Computed values

orthorhombic Zn2I2BrCl (Cmc21) | HSE06 | cell volume 883.2 Å³ | number of formula units Z 4 | volume per atom 36.80 Å³
orthorhombic Y4GaS2 (Cmcm) | r2SCAN | cell volume 674.5 Å³ | number of formula units Z 4
tetragonal LiMnNbO4 (P4322) | PBE+U | cell volume (Z = 4) 339.9 Å³ | volume per atom 12.14 Å³
NaLi2Rh3Se6 (R-3) | PBEsol | cell volume (hexagonal axes, 36 atoms) 668.6 Å³
monoclinic HgCd7S6Se2 (Cm) | SevenNet-l3i5+D3(BJ) (machine-learned potential) | cell volume 839.9 Å³ | number of formula units Z 2
trigonal PtAs2O6 (P-31m) | PET-OMat-S (machine-learned potential) | cell volume 101.1 Å³ | number of formula units Z 1
trigonal Ti3NbGa2N2 (P3m1) | r2SCAN+SOC | cell volume 105.4 Å³ | number of atoms in the cell 8
tetragonal InFeRh4Al2 (P4/mmm) | r2SCAN+rVV10 (remark: not the ground state) | cell volume 112.0 Å³ | number of atoms in the cell 8